Simulation summary

r2SCAN+SOC run on Fr2GeB4O9 (C2) finished: magnitude of the valence-band spin splitting = 33 meV, spin-splitting energy ΔE (CB) = 0.00 meV
r2SCAN+SOC run on YGaO3 (R-3c) finished: magnitude of the valence-band spin splitting = 0.00 meV, valence-band spin-splitting constant = 0.00 eV Å, spin-splitting energy ΔE (CB) = 0.00 meV, SOC-induced spin-splitting parameter α (conduction band) = 0.00 eV Å
r2SCAN+SOC run on Ba3P2Se8 (P2_1/c) finished: magnitude of the valence-band spin splitting = 0.00 meV, valence-band spin-splitting constant = 0.00 eV Å, spin-splitting energy ΔE (CB) = 0.00 meV, SOC-induced spin-splitting parameter α (conduction band) = 0.00 eV Å
r2SCAN+SOC run on CaPtB2O6 (R-3) finished: magnitude of the valence-band spin splitting = 0.00 meV, valence-band spin-splitting constant = 0.00 eV Å, spin-splitting energy ΔE (CB) = 0.00 meV, SOC-induced spin-splitting parameter α (conduction band) = 0.00 eV Å
r2SCAN+SOC run on Te (P6_3mc) finished: magnitude of the valence-band spin splitting = 50 meV, valence-band spin-splitting constant = 0.91 eV Å, spin-splitting energy ΔE (CB) = 17 meV
r2SCAN+SOC run on Zr2I3Cl3 (P-62m) finished: magnitude of the valence-band spin splitting = 3 meV, spin-splitting energy ΔE (CB) = 6 meV
r2SCAN+SOC run on RbCeAlS4 (rubidium cerium aluminum sulfide) (P2_1/m) finished: magnitude of the valence-band spin splitting = 0.00 meV, valence-band spin-splitting constant = 0.00 eV Å, spin-splitting energy ΔE (CB) = 0.00 meV, SOC-induced spin-splitting parameter α (conduction band) = 0.00 eV Å
r2SCAN+SOC run on Ba6Te5S (C2/m) finished: magnitude of the valence-band spin splitting = 0.00 meV, valence-band spin-splitting constant = 0.00 eV Å, spin-splitting energy ΔE (CB) = 0.00 meV, SOC-induced spin-splitting parameter α (conduction band) = 0.00 eV Å